DFT results

Compound	Space group	Functional	Complexity factor of the holes in HSE06	Hole mass in HSE06, in the lightest direction [mₑ]	Hole mass in HSE06, in the heaviest direction [mₑ]	Least vertical distance from the holes' band to the next, near its edge, in HSE06 [eV]	Assured complexity factor of the holes in HSE06	Assured density-of-states mass of the holes in HSE06 [mₑ]
AgAsO3	R-3	HSE06	9.7	1.02	2.46	0.00	5.7	5.23
SnTa2O6	P-31m	HSE06	1.0	0.52	0.67	2.77	1.0	0.60
tetragonal PbO	-	HSE06	2.8	0.86	3.19	1.93	2.8	3.31
orthorhombic Sb2Se3	-	HSE06	4.6	0.55	3.46	0.00	4.6	2.56